| Formula | Symmetry | Functional | Average distance from the Si site to its 2 nearest neighbors [angstrom] |
|---|---|---|---|
| monoclinic Si2H12B2N2 | P21/c | r2SCAN+rVV10 | 1.488 |